Simulation summary

| Compound | Space group | Functional | Theoretical onset above band gap [eV] | Onset of direct absorption at 10 per μm [eV] | Direct absorption at 589 nm [per μm] | Efficiency of an ideal solar cell 0.5 μm thick by direct absorption [%] |
|---|---|---|---|---|---|---|
| magnesium mercury selenide (MgHgSe2) | Cm, monoclinic | r2SCAN+rVV10 shifted to the HSE06 gap | 0.13 | 2.63 | 4.9 | 26.4 |